Simulation summary

## Mo3NbSe2Te6 (Imm2)
rVV10 results
conventional cell volume (24 atoms): 615.5 Å³

## CuAuSr2 (P21/m)
r²SCAN results
conventional cell volume (Z = 2): 230.7 Å³

## NaH (Fm-3m)
GGA-PBEsol results
conventional cell volume: 109.9 Å³
number of formula units Z: 4

## GaY8Te4S3 (R-3m)
r2SCAN+rVV10 results
conventional cell volume (hexagonal axes): 1223 Å³
number of atoms in the cell: 48
volume per atom: 25.47 Å³

## Ni2MgSc2 (P4/mbm)
GGA-PBE results
conventional cell volume: 173.7 Å³
number of formula units Z: 2

## Hf5S8Se2 (C2/m)
r2SCAN+rVV10 results
conventional cell volume: 690.3 Å³
number of formula units Z: 2
volume per atom: 23.01 Å³

## Ni2Ti2GeSi3 (Pm)
SevenNet-l3i5 (machine-learned potential) results
remark: doubtful: it relaxed to a cell whose proportions differ from the given one's by over 8%
conventional cell volume: 114.6 Å³
number of formula units Z: 1

## ScLiS2 (P3m1)
r²SCAN results
conventional cell volume (Z = 2): 145.9 Å³

## ordered Ag2In0.5Ga2.5 (Cm)
PET-OMat-S (machine-learned potential) results
conventional cell volume: 403.4 Å³
number of atoms in the cell: 20
volume per atom: 20.17 Å³

## SnNa2OTe (Immm)
optB86b-vdW results
conventional cell volume (Z = 4): 497.8 Å³
volume per atom: 24.89 Å³

## ordered W0.75Mo0.25Ta2 (Immm)
r²SCAN results
conventional cell volume (24 atoms): 411.9 Å³
volume per atom: 17.16 Å³

## Au2Ca4Ge (R-3m)
r²SCAN results
conventional cell volume (hexagonal axes, 21 atoms): 559.1 Å³

## IrHfGe (P-6m2)
GGA-PBEsol results
conventional cell volume: 48.53 Å³
number of atoms in the cell: 3

## SnGeCO (R3m)
GGA-PBEsol results
conventional cell volume (hexagonal axes, Z = 3): 175.1 Å³

## Al2N3H3 (P21)
r²SCAN results
conventional cell volume: 144.3 Å³
number of formula units Z: 2
volume per atom: 9.020 Å³

## SnZn2S4 (I-42m)
r2SCAN+rVV10 results
conventional cell volume (14 atoms): 308.4 Å³

## Sn2Al2WTi (Cc)
PET-OMAD-S (machine-learned potential) results
conventional cell volume (Z = 4): 468.9 Å³

## ZnCdO2 (R3m)
GGA-PBEsol results
conventional cell volume (hexagonal axes): 165.6 Å³
number of formula units Z: 3

## SnSi7C8 (R3m)
PET-MAD-S 1.6 (machine-learned potential) results
conventional cell volume (hexagonal axes): 530.7 Å³
number of formula units Z: 3
volume per atom: 11.06 Å³

## Ti4WC5 (R-3m)
r2SCAN+rVV10 results
conventional cell volume (hexagonal axes): 304.0 Å³
number of atoms in the cell: 30
volume per atom: 10.13 Å³

## Ba2MgTe3 (Pnma)
r²SCAN results
conventional cell volume (Z = 4): 911.3 Å³

## Cs2KPdF6 (I4/mmm)
r²SCAN results
conventional cell volume: 382.2 Å³
number of formula units Z: 2

## PdCo6 (R-3m)
PET-OMat-S (machine-learned potential) results
conventional cell volume (hexagonal axes): 244.4 Å³
number of formula units Z: 3

## SnRuSr2O6 (I4/m)
r²SCAN results
remark: not the ground state
conventional cell volume (Z = 2): 255.8 Å³

## ThAgLiRb2O4 (Cm)
HSE12 results
conventional cell volume: 320.1 Å³
number of atoms in the cell: 18

## ordered Cs0.5Rb0.5NbCl3 (Fm-3m)
r²SCAN results
conventional cell volume (40 atoms): 1086 Å³
volume per atom: 27.15 Å³

## Ta3NbC2 (C2/m)
r²SCAN results
conventional cell volume: 333.8 Å³
number of formula units Z: 4

## InB5N3Sb3 (C2)
PET-MAD-S 1.6+D3(BJ) (machine-learned potential) results
conventional cell volume (24 atoms): 444.2 Å³

## Ga2InSc3N6 (Pmmm)
GGA-PBEsol results
conventional cell volume (12 atoms): 131.2 Å³
volume per atom: 10.94 Å³

## Na4Co4PAs3 (Pmm2)
GGA-PBEsol results
conventional cell volume: 200.4 Å³
number of formula units Z: 1

## Mo2V2O11 (C2/m)
r2SCAN+rVV10 results
conventional cell volume: 396.6 Å³
number of atoms in the cell: 30

## Sn3In2Si2 (Cmc21)
r²SCAN results
conventional cell volume: 765.0 Å³
number of atoms in the cell: 28